Q: What does r2SCAN+rVV10 give for CsAg2InBr6 in R3?
A: The m* of holes parallel to the (001) plane is 2.5 mₑ and the m$_h$* along c is 0.97 mₑ.

Q: What does GGA-PBEsol give for trilayer nickelate La$_4$Ni$_3$O$_8$ (remark: doubtful: two programs disagree under PBEsol)?
A: The DOS within ~0.4 eV of E$_F$ is 0.338 states/eV per atom.

Task: estimate the r²SCAN result for ZnBe2Se3 in Cc.
Answer: centre wavenumber of the strongest Raman band 189 1/cm, area % of the strongest Raman peak 27, absolute Raman scattering efficiency of the strongest line 130 ×10⁻⁹ per cm per sr, sum of the scattering efficiencies of all Raman lines 470 ×10⁻⁹ per cm per sr and isotropic average of the electronic dielectric tensor 5.86

Task: estimate the r2SCAN with HSE06 band edges result for Mg on Sn's site in Mg6SnO8 in Fm-3m (in the growth that favours it most) (remark: further charges may be stable; The perfect crystal gains by a distortion that a defect or a carrier set off in another calculation, so it is probably unstable at 0 K, and these numbers are for the undistorted form).
Answer: formation energy at the VBM for charge state -1 4.01 eV and formation energy at the VBM for charge state -2 6.60 eV

Task: estimate the r2SCAN + SOC result for holes in Sr2SiSe2S2 in P21/m.
Answer: absolute Seebeck coefficient S(T = 300 K) at doping level N = 1e+18 cm⁻³ 481 uV/K, absolute Seebeck coefficient S(T = 300 K) at doping level N = 1e+19 cm⁻³ 287 uV/K, absolute Seebeck coefficient S(T = 300 K) at doping level N = 1e+20 cm⁻³ 122 uV/K and absolute Seebeck coefficient S(T = 300 K) at doping level N = 1e+21 cm⁻³ 35 uV/K

Q: What does r2SCAN+U give for BiNi2SbO6 in R3?
A: The B$_0$ is 157 GPa.

Q: What does r²SCAN give for LiY$_4$Se$_5$ (lithium yttrium selenide) in I4/m, No. 87?
A: The optical reflectivity R at 450 nm is 8 %, the optical reflectivity R at 550 nm is 10 %, the optical reflectivity R at 633 nm is 48 % and the optical reflectivity R at 650 nm is 54 %.

Task: estimate the LC-ωPBE result for CsLaP$_4$O$_{12}$ in P2$_1$, No. 4 (structure relaxed at the r²SCAN level).
Answer: computed direct gap E$_g$^dir 12.78 eV